Computed values

At the r2SCAN+rVV10 level, a fcc Pd(100)/tetragonal BaSrTi2O6(110) [perovskite (100)] stack shows a shortest nearest-neighbour distance across the interface of 2.14 angstrom and an interface dipole potential step ΔV of 0.59 eV.
At the r²SCAN level, WZn3PrN5 (#4) shows a density of 7.24 g/cm^3 and a decomposition energy ΔEd (compound minus competing phases) of 44 meV/atom.
According to r²SCAN, Sr2TeCl2 (#164) has a V/N of 32 Å³/atom.
According to r²SCAN, Cu5O4F (P21) has a density of 6.01 g/cm^3, a decomposition energy ΔEd (compound minus competing phases) of 40 meV/atom and an atomization energy per atom of 4.02 eV per atom.
At the r²SCAN level, AgPbSF (P4/nmm) shows a hole effective mass mh* in the (001) plane of 0.59 m_e and a c-axis hole mass mh,c of 20 m_e.
At the PBEsol level, NaCP (#9) shows a Hill shear modulus of 6.35 GPa, an E_Hill of 15.17 GPa, a highest zone-center phonon frequency of the computed cell of 1188 cm^-1, a ν (Hill average) of 0.194, a longitudinal acoustic velocity (polycrystalline average) of 3.095 km s⁻¹ and a polycrystalline transverse sound velocity of 1.907 km s⁻¹.
According to r²SCAN, Sc6SiSe5 (#12) has a λe-ph of 0.30, a share of the total EPC constant due to the three lowest-frequency phonon branches of 12 %, a superconducting transition temperature of 0.00 K, a superconducting Tc from anisotropic theory of 0.00 K, an electronic specific heat coefficient γ including electron-phonon enhancement of 19 mJ/(K² mol of formula units) and a density of states at the Fermi level for both spins of 0.51 per eV per atom.
According to r²SCAN, Ga3Cu4RhLa2 (#115) has a Cu 3d electron count per atom (filled states) of 9.7, a normalized first moment of the occupied Cu 3d projected density of states about EF of -3.25 eV, a Ga 4s electron count per atom (filled states) of 1.3, a normalized first moment of the occupied Ga 4s projected density of states about EF of -6.52 eV, a Ga 4p electron count per atom (filled states) of 2.5 and a normalized first moment of the occupied Ga 4p projected density of states about EF of -2.53 eV.
According to r2SCAN+U, Fe3O4 (ferrosoferric oxide) (#74) has a formation energy from the elements of -1.6 eV per atom. Experimentally, Fe3O4 (α, Fd-3m) has a formation enthalpy of -267.9 kcal/mol, or -1.66 eV/atom (298 K).
According to r²SCAN, Y3PtO (Cmcm) has an incompressibility of 98 GPa.
According to r²SCAN, CuInZrS3 (P21/m) has an elastic modulus c11 of 49.7 GPa, an elastic modulus c12 of 22.8 GPa, an elastic modulus c13 of 31.5 GPa, an elastic modulus c22 of 108 GPa, an elastic modulus c23 of 22.6 GPa and an elastic modulus c33 of 75.2 GPa.
According to r²SCAN, Hf8MnB18 (R-3m) has a rigidity modulus of 237 GPa and a modulus of elasticity in tension of 537 GPa.
At the HSE06 level, substitutional vanadium on the Sc site in ordered Sc0.125Ga0.875N (#8) (remark: further charges may be stable) shows a PL FWHM (300 K, hole capture, initial charge 0) of 0.58 eV.
At the r²SCAN level, Nb10Si7 (#162) shows a CIELAB lightness L* of 77, an a* of 4, a CIE 1976 b* coordinate of 2 and a CIELAB chroma of 4.
At the r²SCAN level, GaIr2La2 (#15) shows a CIELAB lightness L* of 75, an a* of 2, a CIE 1976 b* coordinate of 0.00 and a CIELAB chroma of 2.
According to r²SCAN, Mn3Ca8N8 (#12) has an average Ca Bader charge of 1.45 e, an average Mn Bader charge of 0.67 e and an average N Bader charge of -1.70 e.
According to LDA, ZrTe2 (R-3m) (+1% biaxial strain in the (0001) plane, other dimensions held) (remark: without LO-TO splitting) has a highest phonon wavenumber at q = 0 (without LO–TO splitting) of 213 cm^-1.
According to r2SCAN+U, SnCrGaO6 (#102) (remark: without LO-TO splitting) has a highest phonon wavenumber at q = 0 (without LO–TO splitting) of 774 cm^-1.
At the r2SCAN+rVV10 with HSE06 band edges level, the tetragonal HgCdTe2(100) [zincblende (110)]/hexagonal BeO(11-20) heterojunction shows a valence band offset of HgCdTe2 with respect to BeO of 3.37 eV and a conduction band offset of HgCdTe2 with respect to BeO of -5.80 eV.
At the r²SCAN level, GaZnNi2 (#123) shows an abs. cross section per particle volume (small sphere in water, 400–700 nm) of 27 μm²/μm³ and an abs. cross section per particle volume (small sphere in water, 700–1350 nm) of 7.1 μm²/μm³.
At the r2SCAN+rVV10 shifted to the HSE06 gap level, salesite copper(II) hydroxide iodate shows a refractive index n (λ → ∞) of 1.99, an ion-clamped dielectric constant of 3.96, an index of refraction at 589 nm of 2.04, a Δn (long-wavelength limit) of 0.270, a birefringence at a wavelength of 589 nm of 0.297 and a V-number of 27. Experimentally, it has a refractive index of 2.07 (salesite, at 589 nm, single value).
At the r2SCAN and r2SCAN+rVV10 level, InBi3Se6 (#160) (remark: signs depend on the cell's orientation) shows an optical-phonon contribution to the Pockels tensor element r33 of -1.52 pm/V, an optical-phonon contribution to the Pockels tensor element r22 of -1.54 pm/V, an optical-phonon contribution to the Pockels tensor element r51 of 1.51 pm/V and an optical-phonon contribution to the Pockels tensor element r13 of 0.15 pm/V.
At the r2SCAN+rVV10 level, a neutral missing Cu atom (VCu) in CuYTe2 (#156) (Cu-rich conditions) shows an E_form of -0.1 eV.
According to r²SCAN, RuLa2N3 (#71) has a bulk-to-shear modulus ratio of 1.89, a longitudinal sound velocity of 6.01 km s⁻¹, a transverse acoustic velocity of 3.35 km s⁻¹, an average sound speed v_avg of 3.73 km s⁻¹, a θ_Debye of 445 K and a minimum phonon thermal conductivity of 1.1 W/(m·K).